| Formula | Symmetry | Theory | Result |
|---|---|---|---|
| AuCu3-type ScGa3 | - | r²SCAN | unscreened plasma energy of free electrons 7.04 eV; lowest plasmon 14.62 eV; plasmonic quality −ε1/ε2 at 633 nm 0.19; sunlight absorbed by an opaque piece 31 %; daylight through a 10 nm film 10 %; mean interband ε2 from 800 to 2500 nm 23 |
| MgZr2S4 | P2/m | r²SCAN | unscreened plasma energy of free electrons 3.57 eV; least unscreened plasma energy over polarisations 1.17 eV; lowest plasmon 1.88 eV; width of clear window above plasmon 0.50 eV; sunlight absorbed by an opaque piece 58 %; daylight through a 10 nm film 85 % |
| Pd3ZnAl2 | No. 123 | r²SCAN | unscreened plasma energy of free electrons 7.57 eV; lowest plasmon 16.78 eV; plasmonic quality −ε1/ε2 at 633 nm 3.0; sunlight absorbed by an opaque piece 24 %; daylight through a 10 nm film 63 %; width of hyperbolic range 0.00 eV |
| Pd3BiSb | No. 12 | r²SCAN | unscreened plasma energy of free electrons 4.58 eV; least unscreened plasma energy over polarisations 4.11 eV; lowest plasmon 13.13 eV; plasmonic quality −ε1/ε2 at 633 nm 0.46; sunlight absorbed by an opaque piece 35 %; daylight through a 10 nm film 28 % |
| Zr4Mn7Ge6 | No. 229 | r²SCAN | unscreened plasma energy of free electrons 2.34 eV; lowest plasmon 17.90 eV; sunlight absorbed by an opaque piece 45 %; daylight through a 10 nm film 28 %; mean interband ε2 from 800 to 2500 nm 38 |
| TiTa2Nb | No. 123 | r²SCAN | unscreened plasma energy of free electrons 5.95 eV; least unscreened plasma energy over polarisations 5.53 eV; lowest plasmon 13.62 eV; plasmonic quality −ε1/ε2 at 633 nm 0.71; sunlight absorbed by an opaque piece 32 %; daylight through a 10 nm film 41 % |
| Sr2PdGa4Ge3 | No. 115 | r²SCAN | unscreened plasma energy of free electrons 3.80 eV; least unscreened plasma energy over polarisations 1.49 eV; lowest plasmon 13.22 eV; plasmonic quality −ε1/ε2 at 633 nm 0.08; sunlight absorbed by an opaque piece 39 %; daylight through a 10 nm film 21 % |
| Y2Pt5Cu2Au | No. 127 | r²SCAN | unscreened plasma energy of free electrons 3.28 eV; least unscreened plasma energy over polarisations 3.07 eV; lowest plasmon 12.86 eV; plasmonic quality −ε1/ε2 at 633 nm 0.12; sunlight absorbed by an opaque piece 39 %; daylight through a 10 nm film 20 % |
| Pt3ZnB | R-3m | r²SCAN | unscreened plasma energy of free electrons 3.59 eV; least unscreened plasma energy over polarisations 2.90 eV; lowest plasmon 19.52 eV; sunlight absorbed by an opaque piece 40 %; daylight through a 10 nm film 19 %; width of hyperbolic range 0.00 eV |
| La2YNi2B2N3 | No. 139 | r²SCAN | unscreened plasma energy of free electrons 3.88 eV; least unscreened plasma energy over polarisations 2.70 eV; lowest plasmon 13.05 eV; sunlight absorbed by an opaque piece 56 %; daylight through a 10 nm film 44 %; width of hyperbolic range 0.00 eV |
| Ti3NbB4 | No. 38 | r²SCAN | unscreened plasma energy of free electrons 4.47 eV; least unscreened plasma energy over polarisations 3.45 eV; lowest plasmon 21.25 eV; sunlight absorbed by an opaque piece 48 %; daylight through a 10 nm film 27 %; width of hyperbolic range 0.03 eV |
| Ag2AuSb | No. 139 | r²SCAN | unscreened plasma energy of free electrons 7.16 eV; least unscreened plasma energy over polarisations 6.64 eV; lowest plasmon 10.58 eV; plasmonic quality −ε1/ε2 at 633 nm 1.1; sunlight absorbed by an opaque piece 25 %; daylight through a 10 nm film 29 % |
| Th2CoB10 | Pbam | r²SCAN | unscreened plasma energy of free electrons 3.45 eV; least unscreened plasma energy over polarisations 2.59 eV; lowest plasmon 18.13 eV; sunlight absorbed by an opaque piece 52 %; daylight through a 10 nm film 40 %; width of hyperbolic range 0.00 eV |
| Hf2ZrCu4Ge4 | No. 71 | r²SCAN | unscreened plasma energy of free electrons 3.57 eV; least unscreened plasma energy over polarisations 3.28 eV; lowest plasmon 17.23 eV; sunlight absorbed by an opaque piece 48 %; daylight through a 10 nm film 21 %; width of hyperbolic range 0.00 eV |
| MnNi6Sn | No. 187 | r²SCAN | unscreened plasma energy of free electrons 4.30 eV; least unscreened plasma energy over polarisations 3.98 eV; lowest plasmon 13.75 eV; plasmonic quality −ε1/ε2 at 633 nm 0.47; sunlight absorbed by an opaque piece 35 %; daylight through a 10 nm film 24 % |
| CaRhIrSn2 | P4/nmm | r²SCAN | unscreened plasma energy of free electrons 3.54 eV; least unscreened plasma energy over polarisations 2.35 eV; lowest plasmon 12.83 eV; plasmonic quality −ε1/ε2 at 633 nm 0.58; sunlight absorbed by an opaque piece 38 %; daylight through a 10 nm film 34 % |
| BaPd2Zn3 | Cmcm | r²SCAN | unscreened plasma energy of free electrons 3.51 eV; least unscreened plasma energy over polarisations 3.03 eV; lowest plasmon 10.03 eV; plasmonic quality −ε1/ε2 at 633 nm 0.47; sunlight absorbed by an opaque piece 36 %; daylight through a 10 nm film 31 % |
| YMgZn10 | No. 47 | r²SCAN | unscreened plasma energy of free electrons 5.32 eV; least unscreened plasma energy over polarisations 4.35 eV; lowest plasmon 12.23 eV; plasmonic quality −ε1/ε2 at 633 nm 0.16; sunlight absorbed by an opaque piece 33 %; daylight through a 10 nm film 15 % |
| Sc4Cu3In | No. 166 | r²SCAN | unscreened plasma energy of free electrons 4.49 eV; lowest plasmon 12.92 eV; sunlight absorbed by an opaque piece 48 %; daylight through a 10 nm film 39 %; width of hyperbolic range 0.00 eV; mean interband ε2 from 800 to 2500 nm 12 |
| Ca3Cu4Ga4 | No. 217 | r²SCAN | unscreened plasma energy of free electrons 3.91 eV; lowest plasmon 12.35 eV; plasmonic quality −ε1/ε2 at 633 nm 0.29; sunlight absorbed by an opaque piece 39 %; daylight through a 10 nm film 23 %; mean interband ε2 from 800 to 2500 nm 32 |
| Mg8RuPd2 | No. 71 | r²SCAN | unscreened plasma energy of free electrons 4.71 eV; least unscreened plasma energy over polarisations 3.70 eV; lowest plasmon 12.38 eV; plasmonic quality −ε1/ε2 at 633 nm 0.28; sunlight absorbed by an opaque piece 35 %; daylight through a 10 nm film 23 % |